- Sb2OSe2 [C2/m, No. 12]: vdW-DF-cx unit cell volume (20 atoms) 463.6 Å³
- ordered ZnS0.2Te0.8 [R3m, No. 160]: PBEsol unit cell volume (hexagonal axes) 784.7 Å³, number of atoms in the cell 30
- LiLa2Mg16 [R3m, No. 160]: r2SCAN unit cell volume (hexagonal axes) 1408 Å³, number of formula units Z 3
- ScAgAlSn [Pmmm, No. 47]: LDA unit cell volume (Z = 1) 73.39 Å³
- YNb2Ni2 [I4/mmm]: r2SCAN+rVV10 unit cell volume 176.6 Å³, number of formula units Z 2, volume per atom 17.66 Å³
- Ta4W [R-3m, No. 166]: r2SCAN unit cell volume (hexagonal axes) 263.1 Å³, number of atoms in the cell 15
- In2SbP [P4mm]: r2SCAN+rVV10 unit cell volume 102.7 Å³, number of formula units Z 1
- CaMgO4 [P21/c]: MACE-MPA-0 (machine-learned potential) unit cell volume 138.7 Å³, number of atoms in the cell 12
- vacancy-ordered double perovskite Rb2SeBr6: LDA unit cell volume (36 atoms) 1078 Å³
- Na6(C2)(CN2)2 [Fmmm, No. 69]: r2SCAN unit cell volume 762.2 Å³, number of atoms in the cell 56
- Ni3Cu3Al2 [R-3m]: PET-OMat-S (machine-learned potential) unit cell volume (hexagonal axes, Z = 3) 283.3 Å³
- Co(SO4)F [C2/c, No. 15]: r2SCAN+U unit cell volume 336.3 Å³, number of atoms in the cell 28